* CsKMoF6 (F-43m): LDA unit cell volume 605.9 Å³, number of formula units Z 4
* Sr4Ag3As4 (strontium silver arsenide) (P63/mmc): PBEsol unit cell volume 562.1 Å³, number of atoms in the cell 22, volume per atom 25.55 Å³
* InBP2 (R-3m): PBEsol unit cell volume (hexagonal axes, Z = 3) 183.4 Å³
* FeB-type HfSi: optPBE-vdW unit cell volume (8 atoms) 138.6 Å³